- TiCrNiS$_{4}$ in Imma: r2SCAN total magnetic moment per formula unit 1.99 μB
- PdAg4Zn4In in P4mm: r2SCAN magnetic moment 0.00 μB/formula unit